First-principles data

When Zr3InCN (No. 164) is calculated with r2SCAN, the elastic constant (C11) is 293 GPa, the elastic constant (C12) is 75.2 GPa, the elastic constant (C13) is 99.5 GPa, the elastic constant (C33) is 259 GPa, the elastic constant (C44) is 91.7 GPa and the elastic constant (C14) is 6.9 GPa.
When MnCrV4O12 (No. 1) is calculated with r²SCAN+U, the elastic constant (C45) is -2.0 GPa, the elastic constant (C46) is -2.8 GPa and the elastic constant (C56) is 0.9 GPa.
When Y2ScRhAl3Si2 (Amm2) is calculated with r2SCAN, the elastic constant (C11) is 206 GPa, the elastic constant (C12) is 74.4 GPa, the elastic constant (C13) is 65.3 GPa, the elastic constant (C22) is 179 GPa, the elastic constant (C23) is 55.2 GPa and the elastic constant (C33) is 199 GPa.
We ran r2SCAN on Ca3SnH2 (Cmcm) and found that its elastic constant (C44) is 33.1 GPa, its elastic constant (C55) is 40.7 GPa and its elastic constant (C66) is 24.8 GPa.
We ran r²SCAN+rVV10 on MgZrSe3 (No. 11) and found that its elastic constant (C44) is 31.1 GPa, its elastic constant (C55) is 30.2 GPa, its elastic constant (C66) is 15.8 GPa, its elastic constant (C15) is 2.9 GPa, its elastic constant (C25) is 2.2 GPa and its elastic constant (C35) is 17.5 GPa.
We ran r2SCAN on V5MnRu4 (P4/mmm) and found that its elastic constant (C11) is 333 GPa, its elastic constant (C12) is 125 GPa, its elastic constant (C13) is 126 GPa, its elastic constant (C33) is 336 GPa, its elastic constant (C44) is 99.1 GPa and its elastic constant (C66) is 103 GPa.
We ran r2SCAN on alluaudite-type NaCu4(AsO4)3 and found that its elastic constant (C44) is 20.1 GPa, its elastic constant (C55) is 41.1 GPa, its elastic constant (C66) is 51.8 GPa, its elastic constant (C15) is 40.0 GPa, its elastic constant (C25) is 18.0 GPa and its elastic constant (C35) is 17.3 GPa.
When L12-ordered NiPt3 is calculated with r2SCAN, the elastic constant (C11) is 351 GPa, the elastic constant (C12) is 206 GPa and the elastic constant (C44) is 115 GPa.